We ran r2SCAN meta-GGA on TiNbMnRh (P4mm) and found that its zz component of the Rh electric-field-gradient tensor in its principal axis system is 1.28 ×10²¹ V/m² and its EFG asymmetry (Rh) is 0.00.
When V2WMo (P4/mmm) is calculated with r2SCAN meta-GGA, the zz component of the V electric-field-gradient tensor in its principal axis system is 0.05 ×10²¹ V/m², the EFG asymmetry (V) is 0.00, the unsigned quadrupole coupling constant (QCC) of V is 0.065 MHz, the maximum vanadium nuclear quadrupole resonance (NQR) frequency is 0.014 MHz, the zz component of the W electric-field-gradient tensor in its principal axis system is 1.71 ×10²¹ V/m² and the EFG asymmetry (W) is 0.00.
When Tl-2212 (Tl$_{2}$Ba$_{2}$CaCu$_{2}$O$_{8}$) is calculated with r2SCAN+U, the zz component of the Tl electric-field-gradient tensor in its principal axis system is -26.5 ×10²¹ V/m², the EFG asymmetry (Tl) is 0.00, the zz component of the Ba electric-field-gradient tensor in its principal axis system is 7.35 ×10²¹ V/m², the EFG asymmetry (Ba) is 0.00, the unsigned quadrupole coupling constant (QCC) of Ba is 42.0 MHz and the maximum barium nuclear quadrupole resonance (NQR) frequency is 21.0 MHz.
We ran r2SCAN meta-GGA on TiMn$_{2}$GaC$_{2}$ (P6$_{3}$/mmc) and found that its zz component of the Ti electric-field-gradient tensor in its principal axis system is 1.16 ×10²¹ V/m², its EFG asymmetry (Ti) is 0.00, its unsigned quadrupole coupling constant (QCC) of Ti is 6.90 MHz, its maximum titanium nuclear quadrupole resonance (NQR) frequency is 1.48 MHz, its zz component of the Mn electric-field-gradient tensor in its principal axis system is -1.31 ×10²¹ V/m² and its EFG asymmetry (Mn) is 0.00.
When CeYZn$_{2}$As$_{2}$O$_{2}$ (P4mm) is calculated with r2SCAN meta-GGA, the zz component of the O electric-field-gradient tensor in its principal axis system is -1.03 ×10²¹ V/m², the unsigned quadrupole coupling constant (QCC) of O is 0.639 MHz and the maximum oxygen nuclear quadrupole resonance (NQR) frequency is 0.189 MHz.
We ran r2SCAN+U on KFe(HPO$_{3}$)$_{2}$ (P6$_{3}$mc) and found that its zz component of the K electric-field-gradient tensor in its principal axis system is -0.096 ×10²¹ V/m², its EFG asymmetry (K) is 0.02, its unsigned quadrupole coupling constant (QCC) of K is 0.139 MHz, its maximum potassium nuclear quadrupole resonance (NQR) frequency is 0.070 MHz, its zz component of the Fe electric-field-gradient tensor in its principal axis system is 1.54 ×10²¹ V/m² and its EFG asymmetry (Fe) is 0.01.
We ran r2SCAN meta-GGA on Na$_{3}$Ag$_{2}$HP$_{4}$O$_{14}$ (P$\bar{1}$) and found that its zz component of the Ag electric-field-gradient tensor in its principal axis system is -5.76 ×10²¹ V/m², its EFG asymmetry (Ag) is 0.61, its zz component of the H electric-field-gradient tensor in its principal axis system is 0.52 ×10²¹ V/m², its EFG asymmetry (H) is 0.68, its unsigned quadrupole coupling constant (QCC) of H is 0.036 MHz and its maximum hydrogen nuclear quadrupole resonance (NQR) frequency is 0.033 MHz.
When the silver gold telluride Ag4AuTe5 (I4/m) is calculated with r2SCAN+rVV10, the zz component of the Ag electric-field-gradient tensor in its principal axis system is 2.95 ×10²¹ V/m² and the EFG asymmetry (Ag) is 0.48.
When garnet-type Mn$_{3}$Cr$_{2}$Ge$_{3}$O$_{12}$ is calculated with r2SCAN+U, the zz component of the Mn electric-field-gradient tensor in its principal axis system is -2.70 ×10²¹ V/m², the EFG asymmetry (Mn) is 0.47, the unsigned quadrupole coupling constant (QCC) of Mn is 21.6 MHz, the maximum manganese nuclear quadrupole resonance (NQR) frequency is 6.22 MHz, the zz component of the Cr electric-field-gradient tensor in its principal axis system is -0.139 ×10²¹ V/m² and the EFG asymmetry (Cr) is 0.00.
We ran r2SCAN+rVV10 on KPt$_{2}$Se$_{3}$ (R$\bar{3}$m) and found that its zz component of the K electric-field-gradient tensor in its principal axis system is -1.66 ×10²¹ V/m², its EFG asymmetry (K) is 0.00, its unsigned quadrupole coupling constant (QCC) of K is 2.42 MHz, its maximum potassium nuclear quadrupole resonance (NQR) frequency is 1.21 MHz, its zz component of the Se electric-field-gradient tensor in its principal axis system is -11.1 ×10²¹ V/m² and its EFG asymmetry (Se) is 0.31.
We ran r2SCAN meta-GGA on V2Ga5 (P4/mbm) and found that its zz component of the V electric-field-gradient tensor in its principal axis system is -2.92 ×10²¹ V/m², its EFG asymmetry (V) is 0.69, its unsigned quadrupole coupling constant (QCC) of V is 3.67 MHz and its maximum vanadium nuclear quadrupole resonance (NQR) frequency is 0.746 MHz.
We ran r2SCAN meta-GGA on SrCuAs$_{2}$ (P4/nmm) and found that its zz component of the Sr electric-field-gradient tensor in its principal axis system is -1.32 ×10²¹ V/m², its EFG asymmetry (Sr) is 0.00, its unsigned quadrupole coupling constant (QCC) of Sr is 9.74 MHz, its maximum strontium nuclear quadrupole resonance (NQR) frequency is 1.62 MHz, its zz component of the Cu electric-field-gradient tensor in its principal axis system is 1.67 ×10²¹ V/m² and its EFG asymmetry (Cu) is 0.00.